r²SCAN predicts that ZnK₂GeTe₄ in C2 has a cell volume per atom of 36.2 Å3/atom.